DFT results

Crystal & Space group & Functional & Vertical energy spacing from the valence band edge to the next band below [eV] \\
\hline
NH4AlGeO4 & Pna21 & DFT (r2SCAN) & 0.19 \\